Simulation summary

In3AgAs2Te2 in P-4m2, tetragonal by DFT (r2SCAN) -> unit cell volume 249.4 Å³, number of atoms in the cell 8
AgCuLiCsBr4 in C2, monoclinic by hybrid DFT (HSE06) -> cell volume V 550.7 Å³, number of atoms in the cell 16
In4P2AsSb in R3m, rhombohedral by DFT (PBE) -> volume of the unit cell (hexagonal axes) 710.5 Å³, number of formula units Z 3
YRb5O4 in Pmmn, orthorhombic by DFT (r2SCAN) -> unit cell volume (Z = 2) 502.4 Å³